Computed values

| crystal | space group | functional | result |
|---|---|---|---|
| RaSrSeTe | R3m | SCAN | conventional cell volume (hexagonal axes) 463.6 Å³; number of atoms in the cell 12 |
| rhombohedral PdCo₆ | R-3m | r²SCAN | conventional cell volume (hexagonal axes, 21 atoms) 242.2 Å³ |
| cubic SnIn₃ | Pm-3m | BEEF-vdW | conventional cell volume (4 atoms) 115.9 Å³ |
| orthorhombic Nb₂HfGe | Cmcm | r²SCAN | conventional cell volume (16 atoms) 291.9 Å³ |
| trigonal SnBiTe₃ | P-31m | r2SCAN+rVV10 | conventional cell volume 361.3 Å³; number of atoms in the cell 10 |
| tetragonal Zn₃Sr₂As₂O₂ | I4/mmm | GGA-PBEsol | conventional cell volume (Z = 2) 307.7 Å³ |
| tetragonal GaAlP₂ | P-4m2 | GFN1-xTB (tight binding) | conventional cell volume 263.4 Å³; number of atoms in the cell 12 |
| rhombohedral SnSc₂BaO₆ | R32 | GGA-PBE | conventional cell volume (hexagonal axes, 30 atoms) 418.1 Å³ |